First-principles data

Ag(111) [Fm3̄m] on top of BaCO₃(100) [Pnma]
functional: r2SCAN+rVV10
remark: this method failed a lab check: work of separation
interface separation energy: 0.522 J/m2

Co₂MnAl(110) [Fm3̄m] on top of LiAlSi(110) [F4̄3m]
functional: r2SCAN+rVV10
remark: this method failed a lab check: work of separation
interface separation energy: 3.02 J/m2

SiGe(110) [F4̄3m] on top of BiI₃(011̄2) [R3̄]
functional: r2SCAN+rVV10
interface separation energy: 0.71 J/m2
shortest interatomic distance across the interface: 2.54 angstrom

ZrPtGe(001) [Pnma] on top of Ge(111) [Fd3̄m]
functional: r2SCAN+rVV10
remark: this method failed a lab check: work of separation
interface separation energy: 2.50 J/m2

MgAl₂O₄(111) [Fd3̄m] on top of BaZnO₂(0001) [P3₁21]
functional: r2SCAN+rVV10
interface separation energy: 2.87 J/m2
shortest interatomic distance across the interface: 1.72 angstrom
interface dipole potential: -0.59 eV

Fm-3m ZrC(100) on P63mc PbI2(0001) [4H polytype]
functional: r2SCAN+rVV10
remark: this method failed a lab check: work of separation
interface separation energy: 0.320 J/m2

AlGa₃N₄(010) [Cm] [wurtzite (11-20)] on top of Ga₂AsP(100) [P4̄m2] [zincblende (110)]
functional: r2SCAN+rVV10
interface separation energy: 1.37 J/m2
shortest interatomic distance across the interface: 1.79 angstrom
interface dipole potential: -0.49 eV

CaCN₂(011̄2) [R3̄m] on top of RbHoS₂(0001) [R3̄m]
functional: r2SCAN+rVV10
interface separation energy: 0.18 J/m2
shortest interatomic distance across the interface: 3.30 angstrom
interface dipole potential: 0.39 eV